Li2CrO3 in R3m by r²SCAN+U -> unit cell volume (hexagonal axes, Z = 6) 303.5 Å³